Computed values

Q: What does DFT-r2SCAN give for nickel orthotitanate (Ni<sub>2</sub>TiO<sub>4</sub>) in Cmmm, No. 65?
A: The volume of the unit cell is 144.3 Å³ and the number of formula units Z is 2.

Q: What does DFT-r2SCAN give for NpH3 in P63/mmc?
A: The cell volume is 82.48 Å³ and the number of atoms in the cell is 8.

Task: estimate the PBE+D3(BJ) result for PbSnI6 in R3.
Answer: cell volume V (hexagonal axes) 980.0 Å³ and number of formula units Z 3

Q: What does BEEF-vdW give for the scandium silver selenide ScAgSe<sub>2</sub> in P-3m1, No. 164?
A: The unit-cell volume (Z = 1) is 90.78 Å³.

Q: What does PET-MAD-S 1.6+D3(BJ) (machine-learned potential) give for cubic lead titanate?
A: The cell volume V (Z = 1) is 60.28 Å³ and the volume per atom is 12.06 Å³.

Task: estimate the DFT-r2SCAN result for the sodium chromium zirconium selenide Na<sub>3</sub>Cr<sub>2</sub>ZrSe<sub>6</sub> in C2/m, No. 12.
Answer: unit cell volume (Z = 2) 527.3 Å³

Q: What does MACE-MPA-0 (machine-learned potential) give for C1 Si5 in P-3m1, No. 164?
A: The unit cell volume is 204.5 Å³ and the number of atoms in the cell is 12.

Q: What does DFT-r2SCAN give for Cl1 Lu1 O4 W1 in P4/nmm, No. 129?
A: The cell volume V is 274.7 Å³, the number of atoms in the cell is 14 and the volume per atom is 19.62 Å³.

Q: What does r2SCAN+rVV10 give for the magnesium cadmium chloride MgCd<sub>3</sub>Cl<sub>8</sub> in R-3m, No. 166?
A: The unit cell volume (hexagonal axes) is 868.0 Å³ and the number of formula units Z is 3.

Task: estimate the DFT-r2SCAN result for intermetallic Ba<sub>2</sub>PtCu<sub>6</sub>Ga in R-3m, No. 166.
Answer: volume of the conventional unit cell (hexagonal axes, Z = 3) 594.3 Å³

Task: estimate the DFT (LDA) result for copper(I) tetracyanoborate (CuBC<sub>4</sub>N<sub>4</sub>) in P-43m, No. 215.
Answer: volume of the conventional unit cell (10 atoms) 149.6 Å³

Q: What does optPBE-vdW give for the manganese germanide Mn<sub>5</sub>Ge in P-3m1, No. 164 (remark: doubtful)?
A: The unit-cell volume is 70.94 Å³, the number of formula units Z is 1 and the volume per atom is 11.82 Å³.